formula; space group; method; Drude plasma frequency [eV]; square root of the mean-square Fermi velocity [×10⁵ m/s]; ρ0λ product [×10⁻¹⁶ Ω m²]; lowest plasma frequency ωp [eV]; maximum plasma energy ħω_p [eV]; ρ0λ along the best axis [×10⁻¹⁶ Ω m²]
Ba₂AgZn₅; Cmcm; r²SCAN; 2.90; 3.79; 24.4; 2.37; 3.43; 18.1
SrNbIr; P4/nmm; r²SCAN; 3.98; 4.78; 15.1; 1.45; 4.77; 10.5
CaSnP; P4/nmm; r2SCAN+rVV10; 4.48; 9.23; 24.9; 1.88; 5.32; 18.5
SrCu3Ge2; C2/m; r²SCAN; 4.37; 5.60; 15.4; 2.95; 6.01; 8.53